Calculated properties

Task: estimate the r²SCAN+rVV10 result for a ZrSiS contact to monolayer InSe.
Answer: unrelaxed work of separation W_sep 0.290 J m⁻², sheet-to-surface distance 3.094 angstrom, contact work function 4.828 eV and ΔE_vac on adding the sheet -0.052 eV

Task: estimate the r²SCAN+rVV10 result for monolayer MoTe2 on Pb(100).
Answer: unrelaxed work of separation W_sep 0.363 J m⁻², sheet-to-surface distance 3.46 angstrom, contact work function 3.98 eV and ΔE_vac on adding the sheet 0.187 eV

Task: estimate the r²SCAN+rVV10 result for a ZrN(100) contact to monolayer GeSe.
Answer: unrelaxed work of separation W_sep 1.16 J m⁻², sheet-to-surface distance 3.02 angstrom, contact work function 2.20 eV and ΔE_vac on adding the sheet 1.47 eV

Task: estimate the r²SCAN+rVV10 result for monolayer MoSi2N4 on PtTe2.
Answer: unrelaxed work of separation W_sep 0.274 J m⁻², sheet-to-surface distance 3.538 angstrom, contact work function 4.419 eV and ΔE_vac on adding the sheet -0.177 eV

Q: What does r²SCAN+rVV10 give for monolayer GeSe on Pd(110) (remark: the sheet didn't stay whole)?
A: The unrelaxed work of separation W_sep is 4.095 J m⁻² and the contact work function is 4.871 eV.

Q: What does r²SCAN+rVV10 give for a Pt(110) contact to monolayer ZrSe3 (remark: the sheet didn't stay whole)?
A: The unrelaxed work of separation W_sep is 2.21 J m⁻², the sheet-to-surface distance is 2.40 angstrom, the contact work function is 5.61 eV and the ΔE_vac on adding the sheet is -0.617 eV.

Q: What does r²SCAN+rVV10 give for a RhTe2 contact to monolayer α-In2Se3 (octahedral In down)?
A: The unrelaxed work of separation W_sep is 0.325 J m⁻², the sheet-to-surface distance is 3.215 angstrom, the contact work function is 5.155 eV and the ΔE_vac on adding the sheet is -1.150 eV.

Q: What does r²SCAN+rVV10 give for a Mo(100) contact to monolayer SnSe (remark: the sheet didn't stay whole)?
A: The unrelaxed work of separation W_sep is 4.202 J m⁻², the sheet-to-surface distance is 1.874 angstrom, the contact work function is 3.912 eV and the ΔE_vac on adding the sheet is 0.357 eV.

Q: What does r²SCAN+rVV10 give for monolayer Bi2Te3 on W(111)?
A: The unrelaxed work of separation W_sep is 2.670 J m⁻², the sheet-to-surface distance is 1.278 angstrom, the contact work function is 4.236 eV and the ΔE_vac on adding the sheet is 0.239 eV.

Q: What does r²SCAN+rVV10 give for a Sn(100) contact to monolayer WS2?
A: The unrelaxed work of separation W_sep is 0.374 J m⁻², the sheet-to-surface distance is 3.389 angstrom, the contact work function is 4.240 eV and the ΔE_vac on adding the sheet is 0.225 eV.

Task: estimate the r²SCAN+rVV10 result for monolayer GaSe on Au(111).
Answer: unrelaxed work of separation W_sep 0.478 J m⁻², sheet-to-surface distance 3.039 angstrom, contact work function 5.321 eV and ΔE_vac on adding the sheet -0.915 eV

Task: estimate the r²SCAN+rVV10 result for a Ga(010) contact to monolayer GaSe.
Answer: unrelaxed work of separation W_sep 0.292 J m⁻², sheet-to-surface distance 3.228 angstrom and contact work function 4.755 eV

Task: estimate the r²SCAN+rVV10 result for a CuZn(110) contact to monolayer WSSe (S side down).
Answer: unrelaxed work of separation W_sep 0.560 J m⁻²

Q: What does r²SCAN+rVV10 give for a TaS2 contact to monolayer InSe?
A: The unrelaxed work of separation W_sep is 0.250 J m⁻², the sheet-to-surface distance is 3.32 angstrom, the contact work function is 6.139 eV and the ΔE_vac on adding the sheet is -0.301 eV.

Q: What does r²SCAN+rVV10 give for an Ir(111) contact to monolayer BiOBr?
A: The unrelaxed work of separation W_sep is 0.430 J m⁻², the sheet-to-surface distance is 3.103 angstrom, the contact work function is 5.640 eV and the ΔE_vac on adding the sheet is -0.774 eV.

Task: estimate the r²SCAN+rVV10 result for monolayer MoSSe (S side down) on Nb2CS2.
Answer: unrelaxed work of separation W_sep 0.364 J m⁻², sheet-to-surface distance 3.08 angstrom, contact work function 5.78 eV and ΔE_vac on adding the sheet -0.933 eV